Calculated properties

We ran MACE-MPA-0 (machine-learned potential) on Sc2PdAg (space group Fm-3m) and found that its unit cell volume is 308.4 Å³ and its number of atoms in the cell is 16.
When Sr$_4$Y$_2$(Se$_2$)(P$_2$Se$_6$)Se$_4$ (space group P-1) is calculated with r2SCAN, the volume of the conventional unit cell is 607.2 Å³ and the number of atoms in the cell is 20.
When famatinite Cu$_3$SbS$_4$ (space group I-42m) is calculated with PBEsol, the conventional cell volume (16 atoms) is 304.0 Å³.
We ran r2SCAN on SrMgPt$_2$Ga$_2$ (space group P-3m1) and found that its unit cell volume (Z = 1) is 121.0 Å³.
We ran vdW-DF-cx on double perovskite calcium orthotellurate and found that its volume of the unit cell (Z = 2) is 259.2 Å³ and its volume per atom is 12.96 Å³.
When zincblende tin carbide is calculated with PBE, the cell volume V is 131.1 Å³ and the number of formula units Z is 4.
We ran MACE-MPA-0 (machine-learned potential) on AuCrTe2 (space group Cm) (remark: not the ground state) and found that its unit cell volume is 212.3 Å³, its number of atoms in the cell is 8 and its volume per atom is 26.54 Å³.
When Li$_2$CdSnSe$_4$ (space group I-42m) is calculated with PBEsol, the volume of the unit cell (16 atoms) is 409.5 Å³.